Simulation summary

When LaYLu2O6 (Pm) (+2% uniaxial strain along [100]) is calculated with GGA-PBEsol, the harmonic average of the effective mass of holes over crystal directions is 1.056 m₀, the ΔE vs. the undeformed cell is 1.982 meV atom⁻¹ and the axial stress under uniaxial loading (tensile positive) is 2.512 GPa.

When orthorhombic HfSr2Te4 (Pbam, no. 55) is calculated with perturbation theory for the dielectric response (r2SCAN), the ε_∞ (polaron model input) is 7.97.